Computed values

r²SCAN+U shifted to the HSE06 gap run on Sr2NbMoO6 in Fm-3m, cubic finished: direct absorption at 589 nm = 0.14 per μm, efficiency of an ideal solar cell 0.5 μm thick by direct absorption = 6.3 %
r²SCAN+rVV10 shifted to the HSE06 gap run on Sc2SnSe4 in Fd-3m, cubic finished: direct absorption at 589 nm = 29 per μm, efficiency of an ideal solar cell 0.5 μm thick by direct absorption = 27.4 %